Calculated properties

amorphous SiO2, S on Si's site, mean over sites; HSE06 hybrid DFT (remark: this method missed its lab check; a learned potential made the glass; HSE06 spreads holes too much in silica); E$_{vert}$(+1→0) referenced to the valence band maximum 4.16 eV; E$_{C}$ − E$_{t}$, vertical transition +1 → 0 3.33 eV; E$_{vert}$(0→+1) referenced to the valence band maximum 0.49 eV; E$_{C}$ − E$_{t}$, vertical transition 0 → +1 7.00 eV; E$_{vert}$(-1→0) referenced to the valence band maximum 2.54 eV; E$_{C}$ − E$_{t}$, vertical transition -1 → 0 4.95 eV
a-Al–O (40 at.% Al and 60 at.% O), Ti substitutional on Al (TiAl), mean across sites; HSE06 hybrid DFT (remark: this method missed its lab check; a learned potential made the glass); E$_{vert}$(+1→0) referenced to the valence band maximum 4.84 eV; E$_{C}$ − E$_{t}$, vertical transition +1 → 0 0.63 eV; E$_{vert}$(0→+1) referenced to the valence band maximum 1.76 eV; E$_{C}$ − E$_{t}$, vertical transition 0 → +1 3.71 eV; E$_{vert}$(-1→0) referenced to the valence band maximum 3.47 eV; E$_{C}$ − E$_{t}$, vertical transition -1 → 0 1.99 eV
a-La–Al–O (20 at.% La, 20 at.% Al and 60 at.% O), interstitial Ag atom ($\mathrm{Ag_{i}}$), mean across sites; HSE06 hybrid DFT (remark: this method missed its lab check; a learned potential made the glass); E$_{vert}$(0→-1) referenced to the valence band maximum 4.97 eV; E$_{C}$ − E$_{t}$, vertical transition 0 → -1 0.30 eV; E$_{vert}$(-1→0) referenced to the valence band maximum 2.45 eV; E$_{C}$ − E$_{t}$, vertical transition -1 → 0 2.82 eV